Computed values

When TiTa₂VC₂ in Pm, no. 6 is calculated with PBEsol, the volume of the unit cell (Z = 1) is 75.43 Å³.
We ran r²SCAN on Pd₂AuIn in Fm3̄m, no. 225 and found that its cell volume V is 267.2 Å³, its number of formula units Z is 4 and its volume per atom is 16.70 Å³.
When CaAlSiH in P3m1, no. 156 is calculated with r2SCAN+rVV10, the cell volume is 69.08 Å³ and the number of atoms in the cell is 4.
We ran r²SCAN on Hf₄InAl in P6̄m2, no. 187 and found that its volume of the unit cell is 124.1 Å³ and its number of atoms in the cell is 6.
When L10 NiFe in P4/mmm is calculated with r²SCAN, the unit cell volume (2 atoms) is 22.33 Å³.
We ran GAM on Na2AgCl in Cmcm and found that its cell volume V (16 atoms) is 425.0 Å³ and its volume per atom is 26.56 Å³.
We ran MACE-MPA-0 (machine-learned potential) on TaV₂CN₂ in Amm2, no. 38 and found that its unit cell volume is 116.1 Å³ and its number of atoms in the cell is 12.
We ran r²SCAN on Pd3CdTlPb in P-6m2 and found that its unit cell volume (6 atoms) is 127.9 Å³.
We ran r2SCAN+rVV10 on Rb₂NaLiS₂ in Ibam, no. 72 and found that its unit cell volume is 604.1 Å³, its number of atoms in the cell is 24 and its volume per atom is 25.17 Å³.
When K₂As₄O₇ in C2, no. 5 is calculated with PBEsol, the unit cell volume (26 atoms) is 489.6 Å³.
When Ni2Si in Pnma is calculated with optB86b-vdW, the cell volume (12 atoms) is 130.6 Å³ and the volume per atom is 10.88 Å³.
When BaLa₂Ir in R3̄m, no. 166 is calculated with r²SCAN, the unit-cell volume (hexagonal axes) is 496.2 Å³ and the number of formula units Z is 3.
When MgZn7S4Se4 in P3m1 is calculated with PBEsol, the unit cell volume is 338.5 Å³ and the number of formula units Z is 1.
When SrPtP₆ in C2/m, no. 12 is calculated with WC, the unit cell volume (Z = 2) is 333.6 Å³.
When hexagonal Na₃P is calculated with r²SCAN, the unit cell volume is 183.4 Å³ and the number of formula units Z is 2.
We ran rev-vdW-DF2 on Nb₂Mo₂CP₃ in P3m1, no. 156 and found that its volume of the unit cell is 112.3 Å³, its number of formula units Z is 1 and its volume per atom is 14.03 Å³.
When La₅PAs₄ in Immm, no. 71 is calculated with PBEsol, the cell volume is 562.9 Å³ and the number of formula units Z is 2.
We ran r²SCAN on K₃CaF₆ in P2₁/c, no. 14 and found that its unit cell volume (20 atoms) is 369.4 Å³.
When Ti₂TaAl in Fm3̄m, no. 225 is calculated with MS-B86bl, the volume of the unit cell is 267.9 Å³ and the number of atoms in the cell is 16.
We ran r²SCAN on BiMg₂VO₆ in Cmcm, no. 63 and found that its unit cell volume (Z = 4) is 530.4 Å³.
We ran r²SCAN on LaCo in Cmcm, no. 63 and found that its conventional cell volume (8 atoms) is 183.4 Å³.
We ran PET-OMAD-S (machine-learned potential) on TiNbMo₂ in Imm2, no. 44 and found that its unit cell volume (Z = 2) is 127.1 Å³.
When SnPtSe₄ in P2/m, no. 10 is calculated with PBE+D3(BJ), the volume of the conventional unit cell (Z = 1) is 134.8 Å³.
When Li₄YNp₃Se₈ in R3̄m, no. 166 is calculated with r²SCAN, the cell volume (hexagonal axes, 48 atoms) is 1169 Å³.
When CdSnSe₂ in P4/mmm, no. 123 is calculated with HSEsol, the unit cell volume is 96.28 Å³ and the number of formula units Z is 1.
We ran PBEsol on Zr₂Pt₂Ga in C2/c, no. 15 and found that its unit cell volume is 351.2 Å³ and its number of formula units Z is 4.
We ran r²SCAN on TiRuTe in F4̄3m, no. 216 and found that its volume of the conventional unit cell (12 atoms) is 226.8 Å³.
We ran HSE06 on Ba3CdHf4O12 in Amm2 and found that its unit cell volume (Z = 2) is 562.0 Å³.
When PtPdSi₂ in P2₁/m, no. 11 is calculated with LDA, the conventional cell volume is 116.4 Å³, the number of atoms in the cell is 8 and the volume per atom is 14.55 Å³.
We ran optB88-vdW on K₂CuNbS₄ in Fddd, no. 70 and found that its volume of the conventional unit cell is 1655 Å³ and its number of atoms in the cell is 64.
When ZrTaGe₂Si₂ in C2, no. 5 is calculated with PBE, the cell volume (12 atoms) is 196.9 Å³.
We ran r2SCAN+rVV10 on Nb₂CCl₂ in R3̄m, no. 166 and found that its cell volume (hexagonal axes) is 239.1 Å³ and its number of formula units Z is 3.